DFT results

Compound	Space group	Theory	Formation energy relative to the convex hull [meV/atom]	Theoretical density [g/cm³]
Y2V2O7	Fd-3m	r²SCAN+U	40	5.20